Simulation summary

crystal	space group	case	method	remark	result
K4P2S6·4H2O	#14	-	r²SCAN	-	vibrational Helmholtz free energy at 50 K 132 meV/atom; vibrational Helmholtz free energy at 100 K 129 meV/atom; vibrational Helmholtz free energy at 200 K 116 meV/atom; vibrational Helmholtz free energy at 298 K 96 meV/atom; vibrational Helmholtz free energy at 600 K 1 meV/atom; vibrational Helmholtz free energy at 1000 K -172 meV/atom
Zr2TiNi4As4	Pm	-	HSE06	-	theoretical bandgap 0.00 eV
V0.25Cr0.75O2	#51	random-alloy phase	r²SCAN+U	The cell didn't keep the structure that is given, since the atoms of one kind of site moved 0.10 Å together, so its values are those of a distorted form	ΔH_mix -21.7 meV/atom; solid-solution interaction parameter W -0.347 eV per shared site; net spin magnetization 0.58 μB/atom; density 4.81 g/cm3; unit-cell volume increase over the Vegard value 0.6 %
PdLa2O4	#130	-	r²SCAN	-	splitting of the top two valence bands 0.00 eV